Computed values

Crystal & Symmetry & Functional & Phonon-limited resistivity at 300 K along the best direction in r2SCAN [μΩ cm] & Ratio of the highest to the lowest resistivity by direction in r2SCAN & Phonon-limited resistivity at 77 K by Ziman's formula in r2SCAN [μΩ cm] & Rise of the phonon-limited resistivity with temperature at 300 K in r2SCAN [% per K] & Drude lifetime of the electrons at 300 K in r2SCAN [fs] & Plasma energy in r2SCAN [eV] \\
\hline
Ru$_{3}$ReSi$_{4}$ & Im-3m, no. 229 & r²SCAN & 12.22 & 1.00 & 2.02 & 0.367 & 10.9 & 6.05 \\